First-principles data

When monoclinic NbTa₃ (P2/m, monoclinic) is calculated with PET-OMAD-S (machine-learned potential), the unit cell volume is 70.57 Å³, the number of formula units Z is 1 and the volume per atom is 17.64 Å³.
When tetragonal CdZn₂S₂Se (I4̄m2, tetragonal) is calculated with PET-OMat-S (machine-learned potential), the volume of the conventional unit cell is 278.8 Å³ and the number of atoms in the cell is 12.
When trigonal LaAl₂SiSn (P3m1, trigonal) is calculated with r²SCAN, the unit cell volume (5 atoms) is 122.4 Å³.
When monoclinic MgCdZn₂Te₄ (Pm, monoclinic) is calculated with GGA-PBE, the conventional cell volume is 258.5 Å³ and the number of formula units Z is 1.
When orthorhombic Ba₃Rh₂In₂ (Pbcm, orthorhombic) is calculated with r²SCAN, the cell volume V (28 atoms) is 850.4 Å³.
We ran r²SCAN on tetragonal NbRhPtCu (I4̄m2, tetragonal) and found that its volume of the unit cell is 115.8 Å³, its number of formula units Z is 2 and its volume per atom is 14.47 Å³.
When cubic Na₃NbSe₄ (I4̄3m, cubic) is calculated with GGA-PBEsol, the conventional cell volume is 397.5 Å³ and the number of formula units Z is 2.
We ran PET-MAD-S 1.6 (machine-learned potential) on rock-salt aluminum nitride and found that its conventional cell volume is 65.89 Å³ and its number of formula units Z is 4.
When Si4GeC3 (P-43m) is calculated with MACE-MPA-0 (machine-learned potential), the volume of the unit cell is 102.4 Å³, the number of formula units Z is 1 and the volume per atom is 12.81 Å³.
We ran r²SCAN on tetragonal Hf₃Sc₂Zn (P4/mmm, tetragonal) and found that its conventional cell volume is 128.3 Å³ and its number of atoms in the cell is 6.
When monoclinic CaBiI (P2₁/m, monoclinic) is calculated with optB88-vdW, the conventional cell volume (Z = 2) is 196.9 Å³.
We ran r²SCAN on monoclinic GaAl₇P₂As₆ (Pm, monoclinic) and found that its unit-cell volume is 355.6 Å³, its number of formula units Z is 1 and its volume per atom is 22.23 Å³.